DFT results

crystal; space group; functional; remark; result
tetragonal TiBaO2S; P4/mmm; RPBE; -; unit cell volume (5 atoms) 84.69 Å³
orthorhombic GaCoY; Pnma; DFT (r2SCAN); -; "unit cell volume 218.3 Å³; number of atoms in the cell 12"
trigonal Ga2Au2MgSr; P-3m1; r2SCAN+SOC; -; "unit cell volume 127.8 Å³; number of formula units Z 1"
cubic Li8Se3S; Pm-3m; DFT-PBEsol; -; unit cell volume (12 atoms) 202.7 Å³
triclinic AgTiBr6; P-1; DFT-PBEsol; -; "unit cell volume 239.2 Å³; number of atoms in the cell 8"
Ti2Ni; Fd-3m; MEAM (force field); -; "unit cell volume 1443 Å³; number of formula units Z 32"
rhombohedral BiYCa2O6; R3; DFT (r2SCAN); -; "unit cell volume (hexagonal axes) 427.8 Å³; number of formula units Z 3"
monoclinic elemental antimony; C2/m; HSE06+D3(BJ); -; unit cell volume (4 atoms) 114.8 Å³
monoclinic Nb2K3AsSe11; Cc; RPBE; it relaxed far from the starting structure; unit cell volume (68 atoms) 2307 Å³
orthorhombic cesium strontium iodide; Cmcm; vdW-DF3-opt2; -; "unit cell volume (Z = 4) 916.2 Å³; volume per atom 45.81 Å³"
monoclinic Ta16Ca8O31; Pm; DFT (r2SCAN); -; "unit cell volume 697.9 Å³; number of formula units Z 1; volume per atom 12.69 Å³"
triclinic GaAlIn4P4Sb2; P1; hybrid DFT (HSE06); -; unit cell volume (12 atoms) 317.9 Å³